Computed values

When conduction-band electrons in YbMg₂Bi₂ [#164] is calculated with r2SCAN+SOC (remark: The undoped crystal's own electrons and holes change the coefficient by 10 μV/K or more up to 10²⁰ per cm³ at 300 K, up to 10²⁰ at 600 K and up to 10²¹ at 900 K, and the second set's often at heavier doping and lower temperature too. Those values hang on the overlap, and on giving electrons and holes the same relaxation time. r2SCAN can close a real gap), the S (900 K, doping 1e+18 cm⁻³) is -93 μV/K, the S (900 K, doping 1e+19 cm⁻³) is -93 μV/K, the S (900 K, doping 1e+20 cm⁻³) is -92 μV/K and the S (900 K, doping 1e+21 cm⁻³) is -77 μV/K.
We ran r2SCAN+rVV10, averaged at 300 K on ScIn₃S₆ [#146] and found that its ⟨mh*⟩ is 1.38 m_0.
We ran r2SCAN+SOC on conduction-band electrons in Cs₂NaTbCl₆ [#225] and found that its maximum PF/τ at 300 K is 11 ×10¹⁰ W/(m K² s), its maximum PF/τ at 600 K is 24 ×10¹⁰ W/(m K² s) and its maximum PF/τ at 900 K is 29 ×10¹⁰ W/(m K² s).
When BaPtTe [#194] is calculated with r2SCAN+rVV10, the E_f is -1.29 eV per atom.
We ran r2SCAN on MnCo3Sb12 [R-3] and found that its Vzz(Mn) is 0.13 ×10²¹ V/m², its η of the EFG at Mn is 0.00, its magnitude of the Mn quadrupole coupling constant is 1.01 MHz, its highest nuclear quadrupole resonance frequency of manganese is 0.304 MHz, its Vzz(Co) is -1.63 ×10²¹ V/m² and its η of the EFG at Co is 0.69.
When Pᵢ in GaAlP₂ [#160] is calculated with r2SCAN with HSE06 band edges, the 0–0 transition energy for electron capture starting from charge state 0 is 1.14 eV, the relaxation energy E_rel (electron capture, initial charge 0) is 0.20 eV, the average phonon energy ⟨ħω⟩ for electron trapping at a defect of charge 0 is 41 meV, the Huang–Rhys factor (lower bound) for electron capture in the 0 charge state is 4.9, the classical energy barrier to non-radiative electron capture by the defect in charge state 0 is 1.09 eV and the photoluminescence peak energy for radiative recombination of a conduction-band electron with the defect in charge state 0 is 0.94 eV.
We ran r2SCAN on brüggenite (Ca(IO₃)₂·H₂O) and found that its formation energy relative to the convex hull is 3 meV per atom, its cohesive energy is 3.53 eV per atom, its ρ is 4.26 g cm⁻³ and its heat of formation with spin-orbit effects included is -1.088 eV per atom. When it is measured, the density is 4.267 g/cm³ (brüggenite, calculated from X-ray cell) and the formation enthalpy is -309.1 kcal/mol for Ca(IO3)2(H2O)1, or -1.117 eV/atom (298 K).
When La4SnGeO [Cmcm] is calculated with r2SCAN, the product of resistivity and electron mean free path along the least favourable axis is 42.2 ×10⁻¹⁶ Ω m² and the transport spin polarization is 9 %.